DFT results

formula & symmetry & functional & result \\
\hline
B2 rhodium aluminide & Pm-3m, cubic & DFT (r2SCAN) & density of states within about 0.2 eV of the Fermi level 0.261 states/eV per atom; mean Fermi velocity 5.879 10⁵ m/s \\
RuIrCo$_{4}$ & C2/m, monoclinic & PBEsol+SOC & density of states within about 0.2 eV of the Fermi level 1.456 states/eV per atom; largest spin moment on one atom 1.827 μB; largest orbital moment on one atom, in size 0.099 μB \\